trigonal Ba3ZnPu2O9 (space group No. 164) / r²SCAN / electron density of states mass 25 m_e / effective density of conduction states at 300 K 3.1e+21 per cm³ / distance to the next conduction band of its spin 0.00 eV / hole mass 11 m_e / hole density of states mass 12 m_e / effective density of valence states at 300 K 9.9e+20 per cm³
monoclinic C12H8N4S (space group No. 15) / r2SCAN+rVV10 / electron density of states mass 7.7 m_e / effective density of conduction states at 300 K 5.3e+20 per cm³ / distance to the next conduction band 0.15 eV / hole mass 5.6 m_e / hole density of states mass 6.8 m_e / effective density of valence states at 300 K 4.4e+20 per cm³
tetragonal Rb2AlBr5 (space group No. 107) / r2SCAN+rVV10 / electron density of states mass 0.49 m_e / effective density of conduction states at 300 K 8.6e+18 per cm³ / distance to the next conduction band 1.27 eV / hole mass 2.0 m_e / hole density of states mass 2.9 m_e / effective density of valence states at 300 K 1.2e+20 per cm³
orthorhombic KY(TeO3)2 (space group No. 62) / r²SCAN / electron density of states mass 1.8 m_e / effective density of conduction states at 300 K 5.8e+19 per cm³ / distance to the next conduction band 0.03 eV / hole mass 1.8 m_e / hole density of states mass 2.1 m_e / effective density of valence states at 300 K 7.8e+19 per cm³
Ca2MnO4 (space group I4/mmm) / r2SCAN+U / electron density of states mass 1.5 m_e / effective density of conduction states at 300 K 4.8e+19 per cm³ / distance to the next conduction band of its spin 0.99 eV / hole mass 1.7 m_e / hole density of states mass 2.9 m_e / effective density of valence states at 300 K 1.2e+20 per cm³
trigonal YCrUO6 (space group No. 163) / r2SCAN+U / electron density of states mass 30 m_e / effective density of conduction states at 300 K 4.1e+21 per cm³ / distance to the next conduction band of its spin 0.00 eV / hole mass 11 m_e / hole density of states mass 8.9 m_e / effective density of valence states at 300 K 6.7e+20 per cm³
monoclinic Ca6Se5 (space group No. 12) / r2SCAN+rVV10 / electron density of states mass 1.3 m_e / effective density of conduction states at 300 K 3.9e+19 per cm³ / distance to the next conduction band 0.45 eV / hole mass 3.3 m_e / hole density of states mass 7.9 m_e / effective density of valence states at 300 K 5.6e+20 per cm³
orthorhombic BaAu2SnSe4 (space group No. 23) / r2SCAN+rVV10 / electron density of states mass 0.66 m_e / effective density of conduction states at 300 K 1.3e+19 per cm³ / distance to the next conduction band 1.22 eV / hole mass 0.50 m_e / hole density of states mass 0.66 m_e / effective density of valence states at 300 K 1.3e+19 per cm³
FrRb2PdF5 (space group P4/mbm) / r²SCAN / electron density of states mass 31 m_e / effective density of conduction states at 300 K 4.3e+21 per cm³ / distance to the next conduction band 0.00 eV / hole density of states mass 45 m_e / effective density of valence states at 300 K 7.5e+21 per cm³ / distance to the next valence band 0.00 eV
monoclinic Ac2O(CN2)2 (space group No. 15) / r²SCAN / electron density of states mass 1.8 m_e / effective density of conduction states at 300 K 6.1e+19 per cm³ / distance to the next conduction band 0.37 eV / hole mass 1.8 m_e / hole density of states mass 3.6 m_e / effective density of valence states at 300 K 1.7e+20 per cm³
monoclinic Pr3GeO5(PO4) (space group No. 14) / r²SCAN / electron density of states mass 0.83 m_e / effective density of conduction states at 300 K 1.9e+19 per cm³ / distance to the next conduction band 0.02 eV / hole mass 9.8 m_e / hole density of states mass 9.5 m_e / effective density of valence states at 300 K 7.3e+20 per cm³
K2PaSbO6 (space group P4/mmm) / r²SCAN / electron density of states mass 1.1 m_e / effective density of conduction states at 300 K 2.9e+19 per cm³ / distance to the next conduction band 0.26 eV / hole mass 2.9 m_e / hole density of states mass 6.0 m_e / effective density of valence states at 300 K 3.7e+20 per cm³
monoclinic Bi2(SeO4)(TeO3)2 (space group No. 15) / r²SCAN / electron density of states mass 3.3 m_e / effective density of conduction states at 300 K 1.5e+20 per cm³ / distance to the next conduction band 0.21 eV / hole mass 7.0 m_e / hole density of states mass 9.8 m_e / effective density of valence states at 300 K 7.7e+20 per cm³
orthorhombic BaCaZnS3 (space group No. 63) / r²SCAN / electron density of states mass 0.54 m_e / effective density of conduction states at 300 K 9.9e+18 per cm³ / distance to the next conduction band 0.35 eV / hole mass 1.2 m_e / hole density of states mass 1.9 m_e / effective density of valence states at 300 K 6.3e+19 per cm³
triclinic Bi17W3O34 (space group No. 1) / r2SCAN+U / electron density of states mass 2.8 m_e / effective density of conduction states at 300 K 1.2e+20 per cm³ / distance to the next conduction band of its spin 0.12 eV / distance to the conduction bottom of the other spin 0.01 eV / hole mass 37 m_e / hole density of states mass 8.0 m_e
rhombohedral LiBi2PdO6 (space group No. 146) / r²SCAN / electron density of states mass 12 m_e / effective density of conduction states at 300 K 9.9e+20 per cm³ / distance to the next conduction band of its spin 1.03 eV / hole mass 9.2 m_e / hole density of states mass 10 m_e / effective density of valence states at 300 K 8.2e+20 per cm³